formula; space group; case; theory; result
RhSbS; P213; neutral Sb-site vacancy, Sb-rich; DFT (r2SCAN); "unrelaxed formation energy 4.27 eV; change of net moment 1 μB"
Li7TaO6; R3; neutral Li-site vacancy, site 9b at 0.02 0.73 0.56, Li-rich; DFT (r2SCAN); "unrelaxed formation energy 4.87 eV; change of net moment 1 μB"
AlZr3N2; P63/mmc; neutral Al-site vacancy, Al-rich; DFT (r2SCAN); "unrelaxed formation energy 3.37 eV; change of net moment 0.0 μB"
VNiP; Pnma; neutral vanadium-site vacancy, V-rich; DFT (r2SCAN); "unrelaxed formation energy 1.49 eV; change of net moment 2.2 μB"
Ca8Al3; P-1; neutral Al-site vacancy, site 1h at 0.5 0.5 0.5, Al-rich; DFT (r2SCAN); "unrelaxed formation energy 1.43 eV; change of net moment -1 μB"
Ni3Al4; Ia-3d; neutral Al-site vacancy, site 48f at 0.01 0 0.25, Al-rich; DFT (r2SCAN); "unrelaxed formation energy 2.89 eV; change of net moment 0.0 μB"
velikite (Cu2HgSnS4); -; neutral S-site vacancy, S-rich; DFT (r2SCAN); "unrelaxed formation energy 2.69 eV; change of net moment 0.0 μB"
MgZnTeSe; R3m; neutral Mg-site vacancy, Mg-rich; r2SCAN+rVV10; "unrelaxed formation energy 4.88 eV; change of net moment 0.0 μB"
YCu4In; F-43m; neutral In-site vacancy, In-rich; DFT (r2SCAN); unrelaxed formation energy 2.77 eV
YbBi2; Cmcm; neutral Yb vacancy, Yb-rich; r2SCAN+rVV10; "unrelaxed formation energy 2.59 eV; change of net moment 0.0 μB"
Ag3BiCd2O6; C2/m; neutral O-site vacancy, site 8j at 0.09 0.35 0.33, O-rich; DFT (r2SCAN); "unrelaxed formation energy 2.36 eV; change of net moment 0.0 μB"